Calculations on La2Pd4CuGa3 in P-4m2, No. 115 with r²SCAN yield a conventional cell volume of 193.1 Å³, a number of atoms in the cell of 10 and a volume per atom of 19.31 Å³.
With GGA-PBEsol, we obtain for HfZnCuAl in F-43m, No. 216 a conventional cell volume (16 atoms) of 241.7 Å³.
With r²SCAN+rVV10, we obtain for TaTeF2 in P4/mmm, No. 123 a conventional cell volume (4 atoms) of 88.06 Å³.
With r²SCAN, we obtain for Bi2TeS2 in R3m, No. 160 a conventional cell volume (hexagonal axes, 15 atoms) of 449.1 Å³ and a volume per atom of 29.94 Å³.
Calculations on Mo2S2SeTe in P3m1, No. 156 with r²SCAN+rVV10 yield a conventional cell volume of 122.2 Å³, a number of formula units Z of 1 and a volume per atom of 20.37 Å³.
Calculations on zinc blende aluminum arsenide with PBE+D3+SOC yield a conventional cell volume of 187.0 Å³, a number of atoms in the cell of 8 and a volume per atom of 23.38 Å³.
With r²SCAN, we obtain for Th5Sb3 in P63/mcm a conventional cell volume of 493.0 Å³ and a number of atoms in the cell of 16.
With r²SCAN+rVV10, we obtain for C2H2B3N3 in R3m a conventional cell volume (hexagonal axes, 30 atoms) of 235.5 Å³.
Calculations on NaCl-type tin monophosphide with r²SCAN yield a conventional cell volume of 171.3 Å³ and a number of atoms in the cell of 8.
With r²SCAN+rVV10, we obtain for BaCu2HfSe4 in C2/m a conventional cell volume of 371.0 Å³ and a number of atoms in the cell of 16.
Calculations on InAlO3 in P63/mmc with r²SCAN+rVV10 yield a conventional cell volume of 108.0 Å³ and a number of atoms in the cell of 10.
With GGA-PBEsol, we obtain for Ta4Ir5Bi5 in I-4, No. 82 a conventional cell volume of 614.3 Å³ and a number of atoms in the cell of 28.
Calculations on Ga2Te3 (digallium tritelluride) in I41md, No. 109 with GGA-PBEsol yield a conventional cell volume of 687.6 Å³, a number of formula units Z of 4 and a volume per atom of 34.38 Å³.
With PET-OMAD-S (machine-learned potential), we obtain for cubic zinc peroxide a conventional cell volume (12 atoms) of 115.7 Å³.
With GGA-PBE, we obtain for Ta2VSi3C6 in P3m1, No. 156 a conventional cell volume (Z = 1) of 143.3 Å³ and a volume per atom of 11.95 Å³.
Calculations on ErInCu4 in F-43m with GGA-PBEsol yield a conventional cell volume (24 atoms) of 360.3 Å³ and a volume per atom of 15.01 Å³.
Calculations on YScCS in P63mc, No. 186 with HSE yield a conventional cell volume (Z = 2) of 137.1 Å³.
Calculations on KCuMn2O6 in Cmcm, No. 63 with r²SCAN+U yield a conventional cell volume of 548.8 Å³, a number of atoms in the cell of 40 and a volume per atom of 13.72 Å³.
With GGA-PBEsol, we obtain for BaCaSnAs2 in Cmc21, No. 36 a conventional cell volume of 586.3 Å³ and a number of formula units Z of 4.
With DFT-LDA, we obtain for ScGaN2 in P3m1, No. 156 a conventional cell volume of 49.84 Å³ and a number of formula units Z of 1.
Calculations on HfGeTe in P4/nmm, No. 129 with MS-PBEl yield a conventional cell volume (Z = 2) of 125.4 Å³.
Calculations on Al3B2As5 in R3m, No. 160 with DFT-LDA yield a conventional cell volume (hexagonal axes, Z = 3) of 563.9 Å³.
Calculations on CaPt2As in P63/mmc with r²SCAN+rVV10 yield a conventional cell volume of 152.6 Å³ and a number of formula units Z of 2.
Calculations on Zr2N2Te in I4/mmm, No. 139 with r²SCAN+rVV10 yield a conventional cell volume of 173.1 Å³ and a number of formula units Z of 2.
Calculations on LuTaS4 in C2/c, No. 15 with GGA-PBEsol yield a conventional cell volume (Z = 4) of 485.7 Å³.
With GGA-PBEsol, we obtain for CuS (copper monosulfide) in P42/mmc, No. 131 a conventional cell volume of 69.73 Å³ and a number of atoms in the cell of 4.
With r²SCAN+rVV10, we obtain for Cd3GaSb3 in Cc a conventional cell volume (28 atoms) of 829.6 Å³.
Calculations on VWMoMn in P-43m, No. 215 with GGA-PBEsol yield a conventional cell volume of 217.0 Å³, a number of formula units Z of 4 and a volume per atom of 13.56 Å³.
With r²SCANh, we obtain for EuCdGeSe4 in Ama2, No. 40 a conventional cell volume of 775.3 Å³, a number of atoms in the cell of 28 and a volume per atom of 27.69 Å³.
With r²SCAN+rVV10, we obtain for Ag4Au5Pd in P2/m, No. 10 a conventional cell volume (Z = 1) of 167.8 Å³ and a volume per atom of 16.78 Å³.
With r²SCAN, we obtain for MnCl2 (manganese chloride) in P4/nbm, No. 125 a conventional cell volume of 258.9 Å³ and a number of formula units Z of 4.
Calculations on Ba3Sr3Zn2 in Immm with r²SCAN+SOC yield a conventional cell volume (16 atoms) of 724.8 Å³.